According to r²SCAN+rVV10, GeS$_3$ (space group P2$_1$/c) has a conventional cell volume (Z = 4) of 419.2 Å³.
At the MACE-MPA-0 (machine-learned potential) level, Cs2ClI (space group R-3m) shows a conventional cell volume (hexagonal axes) of 613.5 Å³, a number of atoms in the cell of 12 and a volume per atom of 51.12 Å³.
At the PBEsol level, rock-salt SnTe (space group Fm-3m) shows a conventional cell volume of 248.5 Å³ and a number of atoms in the cell of 8.
At the LAK level, NbMo$_2$SiC$_4$ (space group P3m1) shows a conventional cell volume (Z = 1) of 100.7 Å³ and a volume per atom of 12.59 Å³.
According to HSEsol, Mg$_2$Sc$_2$Pd$_3$Pt$_9$ (space group I4/mmm) has a conventional cell volume (Z = 2) of 480.0 Å³.
At the MACE-MPA-0 (machine-learned potential) level, K$_2$AgNbO$_4$ (space group I$\bar{4}$) shows a conventional cell volume of 327.5 Å³ and a number of formula units Z of 2.
At the r2SCAN level, CrIn (space group Fd-3m) shows a conventional cell volume of 305.7 Å³, a number of atoms in the cell of 16 and a volume per atom of 19.11 Å³.
According to r2SCAN, Li$_2$CuTaS$_4$ (space group P$\bar{4}$2m) has a conventional cell volume of 201.9 Å³ and a number of atoms in the cell of 8.
According to PBEsol, Ga4Al3P7 (space group R3m) has a conventional cell volume (hexagonal axes, 42 atoms) of 851.1 Å³.
At the r2SCAN level, Heusler Pd2HfAl (space group Fm-3m) shows a conventional cell volume (16 atoms) of 260.5 Å³.
According to r2SCAN, Ba4Pd8As4Bi3Sb (space group Amm2) has a conventional cell volume of 952.8 Å³ and a number of formula units Z of 2.
At the r²SCAN+U level, Mn2SiO4 (space group Pnma) shows a conventional cell volume of 325.6 Å³ and a number of formula units Z of 4.
According to r²SCAN+rVV10, ordered Mg$_3$As$_{1.5}$P$_{0.5}$ (space group P4$_2$/nmc) has a conventional cell volume (40 atoms) of 922.0 Å³.
According to PBE, Ga$_5$P$_2$As$_2$Sb (space group R3m) has a conventional cell volume (hexagonal axes) of 712.5 Å³ and a number of formula units Z of 3.
According to PBEsol, MnFePd2 (space group I-4m2) (remark: not the ground state) has a conventional cell volume of 110.2 Å³ and a number of formula units Z of 2.
According to r²SCAN+rVV10, Tl$_2$HgTe$_4$ (space group I$\bar{4}$) has a conventional cell volume of 501.1 Å³, a number of atoms in the cell of 14 and a volume per atom of 35.79 Å³.
According to r²SCAN+U, CaMn$_4$O$_8$ (space group Cm) has a conventional cell volume of 287.6 Å³ and a number of atoms in the cell of 26.
At the PBEsol level, FeCoAu (space group Pmm2) shows a conventional cell volume of 78.48 Å³, a number of formula units Z of 2 and a volume per atom of 13.08 Å³.
At the PET-OMat-S (machine-learned potential) level, Sr2GaNbN4 (space group P4mm) shows a conventional cell volume of 124.1 Å³ and a number of formula units Z of 1.
At the PBEsol+D3 level, Cs$_3$SeO$_4$H (space group P$\bar{4}$3m) shows a conventional cell volume (Z = 1) of 216.3 Å³.
According to PBEsol, Hg5SSe4 (space group R3m) has a conventional cell volume (hexagonal axes) of 843.9 Å³ and a number of atoms in the cell of 30.
At the PBEsol level, TcRhGeAs (space group Pmc2$_1$) shows a conventional cell volume (Z = 2) of 119.5 Å³ and a volume per atom of 14.94 Å³.
According to HSE06+D3, Al$_4$InGaSe$_6$ (space group Cm) has a conventional cell volume of 624.7 Å³ and a number of atoms in the cell of 24.
At the r2SCAN level, Ni$_3$GaSb (space group P$\bar{6}$m2) shows a conventional cell volume of 69.25 Å³ and a number of formula units Z of 1.